[DFT-HSE06] Ca3WO6 (R-3), N on O's site, site 18f at 0.03 0.18 0.9 (remark: further charges may be stable): (2+/3+) defect level above the top of the valence band = 0.45 eV, (2+/3+) defect level below the bottom of the conduction band = 4.42 eV, (+/2+) defect level above the top of the valence band = 1.69 eV, (+/2+) defect level below the bottom of the conduction band = 3.19 eV, (-/+) defect level above the top of the valence band = 1.92 eV, (-/+) defect level below the bottom of the conduction band = 2.95 eV
[PBE0] tetragonal germania, As substitutional on Ge adjacent to a N substitutional on O: (0/+) defect level above the top of the valence band = 1.93 eV
[r2SCAN+rVV10 with HSE06 band edges] MgZnSe2 (#31), Li substitutional on Mg (remark: further charges may be stable): (-/0) defect level above the top of the valence band = 0.53 eV, (-/0) defect level below the bottom of the conduction band = 2.45 eV
[r2SCAN with HSE06 band edges] YBO2Se (#36), Se on the B site: (-/0) defect level above the top of the valence band = 1.28 eV, (-/0) defect level below the bottom of the conduction band = 2.00 eV, (3-/-) defect level above the top of the valence band = 2.33 eV, (3-/-) defect level below the bottom of the conduction band = 0.96 eV
[r2SCAN with HSE06 band edges] barium zinc pyrophosphate (#2), O vacancy defect, lattice site 2i, frac. coords [0.07, 0.89, 0.3]: (0/2+) defect level above the top of the valence band = 2.97 eV, (0/2+) defect level below the bottom of the conduction band = 3.54 eV, (-/0) defect level above the top of the valence band = 6.18 eV, (-/0) defect level below the bottom of the conduction band = 0.33 eV, (2-/-) defect level above the top of the valence band = 6.31 eV, (2-/-) defect level below the bottom of the conduction band = 0.19 eV
[DD-RSH-CAM] chalcopyrite copper gallium telluride (#122), H interstitial defect: (-/+) defect level above the top of the valence band = 0.67 eV, (-/+) defect level below the bottom of the conduction band = 1.06 eV
[DFT-HSE06] AgCuO2 (C2/m), Ag vacancy: (-/0) defect level above the top of the valence band = 0.10 eV, (-/0) defect level below the bottom of the conduction band = 0.79 eV
[DFT-HSE06] Mg3WN4 (Pmn21), interstitial W: (+/2+) defect level above the top of the valence band = 2.72 eV, (+/2+) defect level below the bottom of the conduction band = 2.11 eV, (0/+) defect level above the top of the valence band = 3.38 eV, (0/+) defect level below the bottom of the conduction band = 1.44 eV, (-/0) defect level above the top of the valence band = 3.50 eV, (-/0) defect level below the bottom of the conduction band = 1.33 eV